| Crystal | Space group | System | Functional | Remark | Result |
|---|---|---|---|---|---|
| Fd-3m LuRh2(110) on Pnma GdAlO3(100) | - | - | r2SCAN+rVV10 | - | shortest distance across 2.18 Å; interface dipole 0.71 eV |
| orthorhombic Ir₃RhSn₂ intermetallic | No. 31 | - | DFT (r2SCAN) | - | volume 15.9 Å³/atom |
| tetragonal MgSc₅Ni₄ intermetallic | No. 123 | - | DFT (PBEsol) | - | density of states within about 0.2 eV of the Fermi level 0.745 states/eV per atom |
| trigonal ZrWSTe₃ | No. 156 | - | hybrid DFT (HSE06) | - | calculated band gap 0.00 eV |
| monolayer MoS2 on WSi2(110) | - | - | r2SCAN+rVV10 | the sheet didn't stay whole | unrelaxed work of separation 1.031 J/m²; spacing 2.526 Å; work function of the contact 4.261 eV |
| Ni2TaAl | P63/mmc | - | DFT (r2SCAN) | - | states at Fermi level with spin-orbit coupling 0.50 per eV per atom; cohesive energy with spin-orbit coupling 5.55 eV/atom |
| rhombohedral palladium selenide Pd₂Se₃ | No. 166 | at 3 GPa | hybrid DFT (HSE06) | - | calculated band gap 0.00 eV |
| P-4m2 InGaP2(100) [zincblende (110)] on F-43m InP(110) | - | - | r2SCAN+rVV10 with dielectric-dependent hybrid r2SCAN band edges | not checked against measurements | valence offset (film less substrate) 0.01 eV; conduction offset (film less substrate) 0.37 eV |
| monoclinic ordered In₀.₁₂₅Ga₀.₈₇₅N | No. 8 | Hᵢ | hybrid DFT (HSE06) | further charges may be stable | transition level above valence band (+1/-1) 2.63 eV; transition level below conduction band (+1/-1) 0.06 eV |
| BN | F-43m | C on B's site next to C on B's site | DFT (r2SCAN) | - | binding energy (positive if they attract) (C_B(+1) + C_B(+1) → C_B–C_B(+2)) -0.79 eV; binding energy (positive if they attract) (C_B(0) + C_B(+1) → C_B–C_B(+1)) 0.51 eV; binding energy (positive if they attract) (C_B(-1) + C_B(+1) → C_B–C_B(0)) 1.54 eV |
| CsK2P2 | C2/m | - | r2SCAN+rVV10 | - | magnetisation 0.038 T; spin polarisation at Fermi level -80 % |
| cubic MnAl₁₀ intermetallic | No. 227 | (110) surface, 2 Al termination above 2 Al (out of 5 Al) and MnAl₅ | DFT (r2SCAN) | - | work function 4.34 eV |
| RbMgIrCl6 | P312 | neutral Mg interstitial, 27-atom cell, from the pure elements | DFT (PBEsol) | - | defect formation energy -0.58 eV |
| tetragonal strontium lithium oxide SrLi₂O₂ | No. 141 | - | BEEF-vdW | - | bulk modulus 64 GPa |
| I4₁md NbP(001) grown on P3₂21 SiO₂(011̄1) | - | - | r2SCAN+rVV10 | - | shortest distance across 2.20 Å |
| monoclinic KTl₃Se₂O₆ | No. 12 | - | DFT (r2SCAN) | - | nearest neighbours (Se–O) 1.69 Å; nearest neighbours (K–O) 2.64 Å; nearest neighbours (Tl–O) 2.64 Å |